First-principles data

r2SCAN run on hexagonal Pb2TcTh6 [P-62m] finished: imaginary part of the interband dielectric function at 0.5 eV = 144, imaginary part of the interband dielectric function at 0.75 eV = 86, imaginary part of the interband dielectric function at 1 eV = 63, imaginary part of the interband dielectric function at 1.25 eV = 42, imaginary part of the interband dielectric function at 1.5 eV = 36, imaginary part of the interband dielectric function at 2 eV = 22